First-principles data

| Formula | Space group | Method | Result |
|---|---|---|---|
| inverse trirutile Cr<sub>2</sub>WO<sub>6</sub> | No. 136 | r2SCAN, with HSE06's ε∞ | highest Γ-point phonon frequency including LO–TO splitting 848 cm-1; greatest of the three principal refractive indices 2.47 |
| cryptomelane KMn<sub>6</sub>O<sub>12</sub> | No. 87 | r2SCAN+U, with HSE06's ε∞ | highest Γ-point phonon frequency including LO–TO splitting 801 cm-1 |